DFT results

Q: What does r2SCAN+U give for Sr₆YFe(BO₃)₆ in R-3, rhombohedral?
A: The volume per atom is 12.3 Å³ per atom.

Q: What does r2SCAN meta-GGA give for Rh₇In₃ in P2₁/m, monoclinic?
A: The shear modulus is 66 GPa and the Young's modulus is 179 GPa.